Computed values

We ran rSCAN on Ta (space group Fm-3m, cubic) and found that its conventional cell volume is 74.48 Å³ and its number of atoms in the cell is 4. When Ga2NP (space group P3m1, trigonal) is calculated with r2SCAN, the unit cell volume is 62.40 Å³ and the number of formula units Z is 1.